DFT results

Task: estimate the DFT-r2SCAN result for Ti5Al2C3 MAX phase.
Answer: unit cell volume (hexagonal axes, 30 atoms) 394.5 Å³ and volume per atom 13.15 Å³

Task: estimate the r²SCAN+rVV10 result for distorted antiperovskite Ca3AsN.
Answer: unit cell volume (20 atoms) 421.6 Å³